formula	space group	functional	remark	result
Ba₆AsP₃	R3, no. 146	HSE06+SOC	-	intrinsic electrical conductivity divided by the relaxation time at 900 K 0.0019 ×10¹⁸ per Ω m s
Ce(AsO4)F	Pnma	r²SCAN+SOC	-	intrinsic a-axis conductivity normalised by the relaxation time τ at 900 K 0.00028 ×10¹⁸ per Ω m s; undoped electrical conductivity over relaxation time along the b axis at 900 K 0.00017 ×10¹⁸ per Ω m s; intrinsic σ/τ along c at 900 K 0.00017 ×10¹⁸ per Ω m s
Mg₂ScNbN₄	P2/m, no. 10	r²SCAN+SOC	The undoped crystal's own electrons and holes change the coefficient by 10 μV/K or more up to 10¹⁸ per cm³ at 600 K and up to 10¹⁹ at 900 K, and the second set's often at heavier doping and lower temperature too. Those values, of which some even have their sign reversed, hang on the gap, and on giving electrons and holes the same relaxation time. r2SCAN usually makes a gap too narrow. HSE06 gives these bands a gap of 1.08 eV	intrinsic conductivity per unit relaxation time (σ/τ) along the best-conducting principal axis at T = 300 K 7.4e-05 ×10¹⁸ per Ω m s; intrinsic conductivity per unit relaxation time (σ/τ) along the best-conducting principal axis at T = 600 K 0.042 ×10¹⁸ per Ω m s; intrinsic conductivity per unit relaxation time (σ/τ) along the best-conducting principal axis at T = 900 K 0.47 ×10¹⁸ per Ω m s; second-highest principal conductivity over scattering time at 300 K without doping 4.8e-05 ×10¹⁸ per Ω m s; second-highest principal conductivity over scattering time at 600 K without doping 0.030 ×10¹⁸ per Ω m s; second-highest principal conductivity over scattering time at 900 K without doping 0.34 ×10¹⁸ per Ω m s
MgTiN₂	R-3m, no. 166	r²SCAN+SOC	The undoped crystal's own electrons and holes change the coefficient by 10 μV/K or more up to 10¹⁸ per cm³ at 600 K and up to 10¹⁹ at 900 K, and the second set's often at heavier doping and lower temperature too. Those values hang on the gap, and on giving electrons and holes the same relaxation time. r2SCAN usually makes a gap too narrow. HSE06 gives these bands a gap of 1.27 eV	intrinsic electrical conductivity divided by the relaxation time at 300 K 1.4e-05 ×10¹⁸ per Ω m s; intrinsic electrical conductivity divided by the relaxation time at 600 K 0.020 ×10¹⁸ per Ω m s; intrinsic electrical conductivity divided by the relaxation time at 900 K 0.29 ×10¹⁸ per Ω m s
tricadmium silicate	P4/nmm, no. 129	r²SCAN+SOC	-	intrinsic electrical conductivity divided by the relaxation time at 900 K 0.00081 ×10¹⁸ per Ω m s
InTeSe₃	P2₁/m, no. 11	r²SCAN+SOC	The undoped crystal's own electrons and holes change the coefficient by 10 μV/K or more up to 10²¹ per cm³ at 300 K, up to 10²¹ at 600 K and up to 10²¹ at 900 K, and the second set's often at heavier doping and lower temperature too. Those values hang on the overlap, and on giving electrons and holes the same relaxation time. r2SCAN can close a real gap. HSE06 gives these bands no gap	σ/τ (no doping, third principal direction, T = 300 K) 1.5 ×10¹⁸ per Ω m s; σ/τ (no doping, third principal direction, T = 600 K) 3.5 ×10¹⁸ per Ω m s; σ/τ (no doping, third principal direction, T = 900 K) 5.9 ×10¹⁸ per Ω m s
Ag₂HgSnTe₂S₂	C2, no. 5	HSE06+SOC	-	intrinsic electrical conductivity divided by the relaxation time at 300 K 1.1e-05 ×10¹⁸ per Ω m s; intrinsic electrical conductivity divided by the relaxation time at 600 K 0.010 ×10¹⁸ per Ω m s; intrinsic electrical conductivity divided by the relaxation time at 900 K 0.13 ×10¹⁸ per Ω m s
AlPSe4	P-42c	r²SCAN+SOC	-	intrinsic a-axis conductivity normalised by the relaxation time τ at 900 K 4.3e-05 ×10¹⁸ per Ω m s; intrinsic σ/τ along c at 900 K 7.4e-05 ×10¹⁸ per Ω m s
Ca₃SnF₂	Cmcm, no. 63	r²SCAN+SOC	The undoped crystal's own electrons and holes change the coefficient by 10 μV/K or more up to 10¹⁸ per cm³ at 900 K, and the second set's often at heavier doping and lower temperature too. Those values hang on the gap, and on giving electrons and holes the same relaxation time. r2SCAN usually makes a gap too narrow. HSE06 gives these bands a gap of 1.39 eV	intrinsic a-axis conductivity normalised by the relaxation time τ at 600 K 7.9e-05 ×10¹⁸ per Ω m s; intrinsic a-axis conductivity normalised by the relaxation time τ at 900 K 0.0074 ×10¹⁸ per Ω m s; undoped electrical conductivity over relaxation time along the b axis at 600 K 8.6e-06 ×10¹⁸ per Ω m s; undoped electrical conductivity over relaxation time along the b axis at 900 K 0.00099 ×10¹⁸ per Ω m s; intrinsic σ/τ along c at 600 K 0.00018 ×10¹⁸ per Ω m s; intrinsic σ/τ along c at 900 K 0.016 ×10¹⁸ per Ω m s
KZnAs	P6₃/mmc, no. 194	r²SCAN+SOC	The undoped crystal's own electrons and holes change the coefficient by 10 μV/K or more up to 10¹⁸ per cm³ at 900 K, and the second set's often at heavier doping and lower temperature too. Those values hang on the gap, and on giving electrons and holes the same relaxation time. r2SCAN usually makes a gap too narrow. HSE06 gives these bands a gap of 1.15 eV	intrinsic a-axis conductivity normalised by the relaxation time τ at 600 K 0.0014 ×10¹⁸ per Ω m s; intrinsic a-axis conductivity normalised by the relaxation time τ at 900 K 0.040 ×10¹⁸ per Ω m s; intrinsic σ/τ along c at 600 K 0.00024 ×10¹⁸ per Ω m s; intrinsic σ/τ along c at 900 K 0.0070 ×10¹⁸ per Ω m s
AgIn₅Se₄S₄	P-42m, no. 111	HSE06+SOC	-	intrinsic a-axis conductivity normalised by the relaxation time τ at 900 K 0.0064 ×10¹⁸ per Ω m s; intrinsic σ/τ along c at 900 K 0.0050 ×10¹⁸ per Ω m s
CdZnTe₂	Cm, no. 8	r²SCAN+SOC	-	intrinsic electrical conductivity divided by the relaxation time at 600 K 2.7e-05 ×10¹⁸ per Ω m s; intrinsic electrical conductivity divided by the relaxation time at 900 K 0.0025 ×10¹⁸ per Ω m s
Sc₂TeS₂	Immm, no. 71	r²SCAN+SOC	The undoped crystal's own electrons and holes change the coefficient by 10 μV/K or more up to 10¹⁸ per cm³ at 900 K, and the second set's often at heavier doping and lower temperature too. Those values hang on the gap, and on giving electrons and holes the same relaxation time. r2SCAN usually makes a gap too narrow. HSE06 gives these bands a gap of 1.43 eV	intrinsic a-axis conductivity normalised by the relaxation time τ at 600 K 0.00063 ×10¹⁸ per Ω m s; intrinsic a-axis conductivity normalised by the relaxation time τ at 900 K 0.027 ×10¹⁸ per Ω m s; undoped electrical conductivity over relaxation time along the b axis at 600 K 0.00022 ×10¹⁸ per Ω m s; undoped electrical conductivity over relaxation time along the b axis at 900 K 0.010 ×10¹⁸ per Ω m s; intrinsic σ/τ along c at 600 K 0.00034 ×10¹⁸ per Ω m s; intrinsic σ/τ along c at 900 K 0.015 ×10¹⁸ per Ω m s
Rh₃InPbS₂	R-3m, no. 166	HSE06+SOC	-	intrinsic a-axis conductivity normalised by the relaxation time τ at 300 K 81 ×10¹⁸ per Ω m s; intrinsic a-axis conductivity normalised by the relaxation time τ at 600 K 84 ×10¹⁸ per Ω m s; intrinsic a-axis conductivity normalised by the relaxation time τ at 900 K 88 ×10¹⁸ per Ω m s; intrinsic σ/τ along c at 300 K 35 ×10¹⁸ per Ω m s; intrinsic σ/τ along c at 600 K 36 ×10¹⁸ per Ω m s; intrinsic σ/τ along c at 900 K 40 ×10¹⁸ per Ω m s
K₂GeAs₂	Ibam, no. 72	r²SCAN+SOC	The undoped crystal's own electrons and holes change the coefficient by 10 μV/K or more up to 10¹⁸ per cm³ at 900 K, and the second set's often at heavier doping and lower temperature too. Those values hang on the gap, and on giving electrons and holes the same relaxation time. r2SCAN usually makes a gap too narrow. HSE06 gives these bands a gap of 1.58 eV	intrinsic electrical conductivity divided by the relaxation time at 600 K 0.00016 ×10¹⁸ per Ω m s; intrinsic electrical conductivity divided by the relaxation time at 900 K 0.011 ×10¹⁸ per Ω m s
Ge₂SeS	P2₁/m, no. 11	HSE06+SOC	-	intrinsic conductivity per unit relaxation time (σ/τ) along the best-conducting principal axis at T = 900 K 0.0021 ×10¹⁸ per Ω m s; second-highest principal conductivity over scattering time at 900 K without doping 0.0014 ×10¹⁸ per Ω m s; σ/τ (no doping, third principal direction, T = 900 K) 0.0012 ×10¹⁸ per Ω m s
AuGeAs	C2, no. 5	r²SCAN+SOC	The undoped crystal's own electrons and holes change the coefficient by 10 μV/K or more up to 10¹⁹ per cm³ at 600 K and up to 10²⁰ at 900 K, and the second set's often at heavier doping and lower temperature too. Those values hang on the gap, and on giving electrons and holes the same relaxation time. r2SCAN usually makes a gap too narrow. HSE06 gives these bands a gap of 0.46 eV	intrinsic electrical conductivity divided by the relaxation time at 300 K 0.012 ×10¹⁸ per Ω m s; intrinsic electrical conductivity divided by the relaxation time at 600 K 0.54 ×10¹⁸ per Ω m s; intrinsic electrical conductivity divided by the relaxation time at 900 K 2.7 ×10¹⁸ per Ω m s
Ba₉Ge₄O	I4/m, no. 87	HSE06+SOC	-	intrinsic a-axis conductivity normalised by the relaxation time τ at 300 K 0.0011 ×10¹⁸ per Ω m s; intrinsic a-axis conductivity normalised by the relaxation time τ at 600 K 0.15 ×10¹⁸ per Ω m s; intrinsic a-axis conductivity normalised by the relaxation time τ at 900 K 0.90 ×10¹⁸ per Ω m s; intrinsic σ/τ along c at 300 K 0.00068 ×10¹⁸ per Ω m s; intrinsic σ/τ along c at 600 K 0.11 ×10¹⁸ per Ω m s; intrinsic σ/τ along c at 900 K 0.81 ×10¹⁸ per Ω m s
LuAl3C3	P63/mmc	r²SCAN+SOC	The undoped crystal's own electrons and holes change the coefficient by 10 μV/K or more up to 10¹⁹ per cm³ at 600 K and up to 10²⁰ at 900 K, and the second set's often at heavier doping and lower temperature too. Those values, of which some even have their sign reversed, hang on the gap, and on giving electrons and holes the same relaxation time. r2SCAN usually makes a gap too narrow. HSE06 gives these bands a gap of 0.70 eV	intrinsic a-axis conductivity normalised by the relaxation time τ at 300 K 0.0092 ×10¹⁸ per Ω m s; intrinsic a-axis conductivity normalised by the relaxation time τ at 600 K 0.37 ×10¹⁸ per Ω m s; intrinsic a-axis conductivity normalised by the relaxation time τ at 900 K 1.8 ×10¹⁸ per Ω m s; intrinsic σ/τ along c at 300 K 0.015 ×10¹⁸ per Ω m s; intrinsic σ/τ along c at 600 K 0.55 ×10¹⁸ per Ω m s; intrinsic σ/τ along c at 900 K 2.1 ×10¹⁸ per Ω m s
SrZnSbF	P4/nmm, no. 129	HSE06+SOC	-	intrinsic electrical conductivity divided by the relaxation time at 300 K 0.0027 ×10¹⁸ per Ω m s; intrinsic electrical conductivity divided by the relaxation time at 600 K 0.21 ×10¹⁸ per Ω m s; intrinsic electrical conductivity divided by the relaxation time at 900 K 1.1 ×10¹⁸ per Ω m s
SrCdBi₂	I4/mmm, no. 139	r²SCAN+SOC	The undoped crystal's own electrons and holes change the coefficient by 10 μV/K or more up to 10²⁰ per cm³ at 300 K, up to 10²¹ at 600 K and up to 10²¹ at 900 K, and the second set's often at heavier doping and lower temperature too. Those values, of which some even have their sign reversed, hang on the overlap, and on giving electrons and holes the same relaxation time. r2SCAN can close a real gap. HSE06 gives these bands no gap	intrinsic electrical conductivity divided by the relaxation time at 300 K 84 ×10¹⁸ per Ω m s; intrinsic electrical conductivity divided by the relaxation time at 600 K 110 ×10¹⁸ per Ω m s; intrinsic electrical conductivity divided by the relaxation time at 900 K 130 ×10¹⁸ per Ω m s
TlP5	Pmc21	HSE06+SOC	-	intrinsic electrical conductivity divided by the relaxation time at 900 K 0.00027 ×10¹⁸ per Ω m s
Sr₂Ca₂Bi₂S	I4/mmm, no. 139	r²SCAN+SOC	The undoped crystal's own electrons and holes change the coefficient by 10 μV/K or more up to 10¹⁸ per cm³ at 900 K, and the second set's often at heavier doping and lower temperature too. Those values hang on the gap, and on giving electrons and holes the same relaxation time. r2SCAN usually makes a gap too narrow	intrinsic electrical conductivity divided by the relaxation time at 300 K 2.7e-06 ×10¹⁸ per Ω m s; intrinsic electrical conductivity divided by the relaxation time at 600 K 0.0045 ×10¹⁸ per Ω m s; intrinsic electrical conductivity divided by the relaxation time at 900 K 0.072 ×10¹⁸ per Ω m s
Ag₃Sc₃TiS₈	R-3m, no. 166	HSE06+SOC	-	intrinsic electrical conductivity divided by the relaxation time at 900 K 0.00091 ×10¹⁸ per Ω m s